First-principles data

crystal, space group, experimental value, method, result
CoGaY₂, "P4/mmm, #123", -, r2SCAN, ΔE_hull 44 meV/atom; crystal binding energy relative to isolated atoms 4.37 eV per atom; density of states at the Fermi energy 0.42 per eV per atom; Sommerfeld constant without mass enhancement 3.96 mJ/(mol K²); density 5.96 g/cm^3
AlBi₂In, "I-42d, #122", -, r2SCAN+rVV10, ΔE_hull 13 meV/atom; crystal binding energy relative to isolated atoms 2.88 eV per atom; density of states at the Fermi energy 0.003 per eV per atom; Sommerfeld constant without mass enhancement 0.032 mJ/(mol K²); density 6.70 g/cm^3; DFT+SOC formation energy 0.017 eV per atom
P₂Sc₆SeTe₃, "C2/m, #12", -, r2SCAN, ΔE_hull 27 meV/atom; crystal binding energy relative to isolated atoms 4.94 eV per atom; density of states at the Fermi energy 0.40 per eV per atom; Sommerfeld constant without mass enhancement 11.3 mJ/(mol K²); density 4.94 g/cm^3; DFT+SOC formation energy -1.582 eV per atom
Al₂Pt₂Zn, "P-3m1, #164", -, r2SCAN, ΔE_hull 20 meV/atom; crystal binding energy relative to isolated atoms 4.91 eV per atom; density of states at the Fermi energy 0.29 per eV per atom; Sommerfeld constant without mass enhancement 3.45 mJ/(mol K²); density 10.61 g/cm^3; DFT+SOC formation energy -0.880 eV per atom
Ga₃Mg₁₂Zn, "P4/mmm, #123", -, r2SCAN, ΔE_hull 46 meV/atom; crystal binding energy relative to isolated atoms 1.97 eV per atom; density of states at the Fermi energy 0.34 per eV per atom; Sommerfeld constant without mass enhancement 13.0 mJ/(mol K²); density 2.94 g/cm^3
CoRh₂Sn, "I4/mmm, #139", -, r2SCAN, ΔE_hull 15 meV/atom; crystal binding energy relative to isolated atoms 4.98 eV per atom; density of states at the Fermi energy 0.35 per eV per atom; Sommerfeld constant without mass enhancement 3.28 mJ/(mol K²); density 10.83 g/cm^3; DFT+SOC formation energy -0.261 eV per atom
AlHf₂, "I4/mcm, #140", density = 10.283 g/cm³ (X-ray), r2SCAN, ΔE_hull 37 meV/atom; crystal binding energy relative to isolated atoms 5.75 eV per atom; density of states at the Fermi energy 0.87 per eV per atom; Sommerfeld constant without mass enhancement 6.18 mJ/(mol K²); density 10.5 g/cm^3; DFT+SOC formation energy -0.312 eV per atom
C₂CrGa₂Ti₃, "P3m1, #156", -, r2SCAN, ΔE_hull 65 meV/atom; crystal binding energy relative to isolated atoms 5.47 eV per atom; density of states at the Fermi energy 0.33 per eV per atom; Sommerfeld constant without mass enhancement 6.16 mJ/(mol K²); density 5.71 g/cm^3